Mn3ReO6 in P21/c, #14 by r2SCAN+U -> cell volume 220.6 Å³, number of atoms in the cell 20
CaCo2As2 in I4/mmm by HISS -> cell volume (Z = 2) 159.1 Å³